DFT results

When BiAuO2 in R-3m is calculated with r2SCAN+rVV10, the conventional cell volume (hexagonal axes) is 218.2 Å³ and the number of atoms in the cell is 12.
When RbGaF3 in P-1 is calculated with r2SCAN+D3(BJ)-ATM+SOC, the conventional cell volume (10 atoms) is 185.3 Å³ and the volume per atom is 18.53 Å³.
We ran MACE-MPA-0 (machine-learned potential) on Zr4Ta2C5 in C2/m and found that its conventional cell volume is 295.5 Å³ and its number of atoms in the cell is 22.
We ran r²SCAN on YCo2Si3 in P-3m1 and found that its conventional cell volume (Z = 1) is 86.52 Å³.
We ran r2SCAN-L on K2SeI4 in I4/mmm and found that its conventional cell volume is 602.0 Å³ and its number of atoms in the cell is 14.
When Ca4As2HBr in R-3m is calculated with SCAN, the conventional cell volume (hexagonal axes) is 609.2 Å³ and the number of formula units Z is 3.
When Co3InSn5 in C2/m is calculated with r²SCAN, the conventional cell volume (Z = 4) is 776.5 Å³.
We ran optB88-vdW on LaPdSiN in P4/nmm and found that its conventional cell volume is 135.2 Å³, its number of atoms in the cell is 8 and its volume per atom is 16.91 Å³.
When In2N in R-3m is calculated with rVV10, the conventional cell volume (hexagonal axes) is 334.1 Å³ and the number of formula units Z is 6.
We ran GGA-PBEsol on MgMn2Hg2Te5 in Imm2 (remark: not the ground state) and found that its conventional cell volume is 648.2 Å³ and its number of atoms in the cell is 20.
When Lu2VAsO8 in I-4m2 is calculated with SevenNet-l3i5 (machine-learned potential), the conventional cell volume is 311.3 Å³ and the number of atoms in the cell is 24.
When Mg2CoIr5B2 in P4/mbm is calculated with r²SCAN, the conventional cell volume (Z = 2) is 255.6 Å³.